Cs₃PO₄ (R3m) by GGA-PBEsol (remark: without LO-TO splitting) => maximum zone-center phonon frequency (no LO-TO splitting) 965 cm-1
foordite (SnNb₂O₆) by an independent-particle absorption spectrum (r2SCAN, shifted to HSE06's gap) => optical birefringence at 589 nm 0.330, index of refraction n for 589 nm light 2.62, computed offset of the absorption edge above E_g 0.13 eV